First-principles data

ordered RuGa0.75Al0.25 in Pmmm was studied in r2SCAN, where its unscreened plasma energy of free electrons equals 6.87 eV, its least unscreened plasma energy over polarisations equals 6.27 eV, its lowest plasmon equals 2.02 eV, its width of clear window above plasmon equals 0.00 eV, its plasmonic quality −ε1/ε2 at 633 nm equals 0.35 and its sunlight absorbed by an opaque piece equals 34 %.
antifluorite Na2Se was studied in HSE06, where its lattice constant a equals 6.806 Å. In the lab, it shows a = 6.823 Å (antifluorite).
YSc3O6 in P21/m was studied in r2SCAN, where its elastic constant (C44) equals 91.5 GPa, its elastic constant (C55) equals 96.7 GPa, its elastic constant (C66) equals 57.9 GPa, its elastic constant (C15) equals 14.5 GPa, its elastic constant (C25) equals -9.0 GPa and its elastic constant (C35) equals -16.4 GPa.
Within r2SCAN, AgNaF4 in I4/mcm is found to have a shear modulus of 22.6 GPa, a Young's modulus of 57.6 GPa, a Poisson ratio of 0.27, a density of 4.35 g/cm³, a hydrostatic bulk modulus of 42.0 GPa and a universal anisotropy index of 0.14. Experiment gives it a density of 4.23 g/cm³ (KBrF4 type, powder, X-ray density).
α-ThSi2-type SrSi2 was studied in r²SCAN with spin–orbit coupling (remark: The undoped crystal's own electrons and holes change the coefficient by 10 μV/K or more up to 10²¹ per cm³ at 300 K, up to 10²¹ at 600 K and up to 10²¹ at 900 K, and the second set's often at heavier doping and lower temperature too. Those values, of which some even have their sign reversed, hang on the overlap, and on giving electrons and holes the same relaxation time. r2SCAN can close a real gap. HSE06 gives these bands no gap), where its undoped conductivity over relaxation time (300 K) equals 270 ×10¹⁸ per Ω m s, its undoped conductivity over relaxation time (600 K) equals 270 ×10¹⁸ per Ω m s and its undoped conductivity over relaxation time (900 K) equals 270 ×10¹⁸ per Ω m s.
Holes in PbZrF6 in Cmme was studied in HSE06 with spin–orbit coupling, where its Seebeck coefficient at 600 K (doping 1e+18 per cm³) equals 692 μV/K, its Seebeck coefficient at 600 K (doping 1e+19 per cm³) equals 494 μV/K, its Seebeck coefficient at 600 K (doping 1e+20 per cm³) equals 301 μV/K and its Seebeck coefficient at 600 K (doping 1e+21 per cm³) equals 132 μV/K.
Within r2SCAN, AlHfSi in Cmcm is found to have a density of 7.63 g/cm³, an energy above competing phases of 87 meV/atom and a states at Fermi level of 0.40 per eV per atom.
a MgTe2 (110) [Pa-3]/BaTiO3 (110) [P4mm] heterostructure was studied in r²SCAN+rVV10 with HSE06 band edges, where its valence offset (film less substrate) equals 2.34 eV and its conduction offset (film less substrate) equals 0.80 eV.
Within r2SCAN, Co5Al4Si in P4/mmm is found to have a states at the Fermi level of 0.31 per eV per atom.
NaFr4Br5 in I4 was studied in r²SCAN+rVV10, where its energy above hull equals 84 meV/atom, its density equals 4.89 g/cm³ and its formation energy with spin-orbit coupling equals -1.871 eV/atom.
the amorphous Sc0.6Y0.4O0.91N0.39/GaN interface was studied in dielectric-dependent PBE0 (remark: a learned potential made the glass), where its computed insulator gap equals 4.013 eV.
Within r2SCAN, Zn2MgSrGe2 in P-3m1 is found to have a resistivity times mean free path along worst axis of 189 ×10⁻¹⁶ Ω m².
CuSc3O5 in C2/c (element: Cu) was studied in harmonic phonons in HSE06 (as a correction to r²SCAN's), where its root-mean-square displacement of Cu along one axis at 0 K by HSE06 equals 0.0479 Å and its root-mean-square displacement of Cu along one axis at 298 K by HSE06 equals 0.099 Å.
Within r²SCAN+rVV10 with HSE06 band edges, Ca vacancy in BaCa5Te6 in C2/m (site 4g at 0 0.33 0, in the growth that favours it most) is found to have a formation energy with Fermi level at valence band top (charge +2) of 1.59 eV, a formation energy with Fermi level at valence band top (charge -1) of 2.53 eV and a formation energy with Fermi level at valence band top (charge -2) of 3.03 eV.
Within r²SCAN+rVV10, SiP4H8 in P21/c is found to have a bulk modulus of 7 GPa.
V3C in Cmcm was studied in r2SCAN, where its energy given off on taking up solid Mg equals 0.00 eV per Mg atom and its mass that the first step takes up as Mg equals 0.0 %.
Within HSE06 with spin–orbit coupling, holes in cubic MgRbF3 is found to have a Seebeck coefficient at 300 K (doping 1e+18 per cm³) of 809 μV/K, a Seebeck coefficient at 300 K (doping 1e+19 per cm³) of 611 μV/K, a Seebeck coefficient at 300 K (doping 1e+20 per cm³) of 413 μV/K and a Seebeck coefficient at 300 K (doping 1e+21 per cm³) of 219 μV/K.
Within r2SCAN, FeSc4 in I4/m (-1.5% strain applied along the [001] axis) is found to have a volume of 20.9 Å³/atom.
Within r2SCAN, NiHfGe in F-43m (absolute temperature 300 K) is found to have a frequency below which heat is carried (50%) of 61 cm-1 and a frequency below which heat is carried (90%) of 113 cm-1.
Within r2SCAN, Pt3NbTa2 in Pmma is found to have an elastic constant (C44) of 91.6 GPa, an elastic constant (C55) of 134 GPa and an elastic constant (C66) of 94.2 GPa.
Within r2SCAN, Ba2MnZn2As2O2 in I4/mmm is found to have a bulk modulus of 68 GPa.
Within r2SCAN, Ga3Ag5Ba2 in P-4m2 is found to have a mean Bader charge (Ba) of 1.28 e, a mean Bader charge (Ag) of -0.38 e and a mean Bader charge (Ga) of -0.22 e.
TaSb2 in I4/mcm was studied in r2SCAN, where its unscreened plasma energy of free electrons equals 4.28 eV, its least unscreened plasma energy over polarisations equals 3.92 eV, its lowest plasmon equals 18.49 eV, its sunlight absorbed by an opaque piece equals 46 %, its daylight through a 10 nm film equals 18 % and its width of hyperbolic range equals 0.00 eV.
Within PBEsol, a N_i⁰ center in BiSc5Te4 in Immm (vs. pure elements, 30 atoms/cell) is found to have a defect formation energy of -1.74 eV.